DFT results

PBEsol run on RbYS2 [R-3m] finished: unit cell volume (hexagonal axes, 12 atoms) = 316.6 Å³